First-principles data

## hexagonal VP (P-6m2, hexagonal)
PBEsol+DMFT results
Sommerfeld coefficient γ: 1.606 mJ/(mol K²)